Calculated properties

crystal; symmetry; functional; plasma energy along the a direction [eV]; Drude plasma frequency for E ∥ b [eV]; c-axis plasma frequency [eV]; largest principal plasma frequency [eV]
Pt₂ZnGa₂; P3̄m1; r2SCAN+rVV10; 7.07; 7.07; 5.80; 7.07
Y5AsTe4; I4/mmm; r2SCAN+rVV10; 4.42; 4.42; 1.55; 4.42